Simulation summary

Within HSE06, the (110) surface plane of Zn<sub>4</sub>RhSc (space group F-43m, #216) (2 Zn termination above ScRhZn<sub>2</sub>, from the bulk band edges) is found to have a VBM depth below vacuum of 3.64 eV.

The (10-10) surface plane of WCrLa<sub>3</sub>O<sub>6</sub>S<sub>3</sub> (space group P6<sub>3</sub>/m, #176) (a half-occupied layer of Cr termination above S, from the bulk band edges) was studied in HSE06, where its VBM depth below vacuum equals 5.45 eV.

The (110) surface of pyrochlore Y2Ti2O7 (space group Fd-3m) (ending in half a plane of YTi over 2 O, from the bulk band edges) was studied in r2SCAN, where its VBM depth below vacuum equals 6.31 eV.

The (001) surface plane of CdSiP<sub>2</sub> (space group I-42d, #122) (a half-occupied layer of P termination above CdSi, from the bulk band edges) was studied in HSE06, where its VBM depth below vacuum equals 6.12 eV.